{"formula": "V6GeP", "sg": "Pm-3", "xc": "r2SCAN", "G [GPa]": 108, "Young's modulus [GPa]": 277, "Poisson ratio": 0.28, "ρ [g/cm^3]": 6.68, "bulk modulus (K) [GPa]": 210, "universal anisotropic index": 0.03}
{"formula": "SbTeSe", "sg": "C2/m", "xc": "r²SCAN+rVV10", "G [GPa]": 13.4, "Young's modulus [GPa]": 34.2, "Poisson ratio": 0.28, "ρ [g/cm^3]": 5.96, "bulk modulus (K) [GPa]": 25.8, "universal anisotropic index": 3.4}
{"formula": "V4Ir", "sg": "I4/m", "xc": "r2SCAN", "G [GPa]": 102, "Young's modulus [GPa]": 268}
{"formula": "CaAgBiS3", "sg": "P21/m", "xc": "r2SCAN", "G [GPa]": 21.1, "Young's modulus [GPa]": 55.1, "Poisson ratio": 0.31, "ρ [g/cm^3]": 5.34, "bulk modulus (K) [GPa]": 45.4, "universal anisotropic index": 1.1}
{"formula": "hexagonal perovskite Ba5Ta4O15", "xc": "r2SCAN", "G [GPa]": 67, "Young's modulus [GPa]": 172}
{"formula": "ScPdAg2", "sg": "Pmmn", "xc": "r2SCAN", "G [GPa]": 41.5, "Young's modulus [GPa]": 111, "Poisson ratio": 0.34, "ρ [g/cm^3]": 8.85, "bulk modulus (K) [GPa]": 116, "universal anisotropic index": 0.79}
{"formula": "La2Pd6Cu", "sg": "C2/m", "xc": "r2SCAN", "G [GPa]": 31.0, "Young's modulus [GPa]": 85.4, "Poisson ratio": 0.38, "ρ [g/cm^3]": 9.65, "bulk modulus (K) [GPa]": 117, "universal anisotropic index": 0.36}
{"formula": "AuCu3-type ScIn3", "sg": "Pm-3m", "xc": "r²SCAN+rVV10", "G [GPa]": 25, "Young's modulus [GPa]": 68}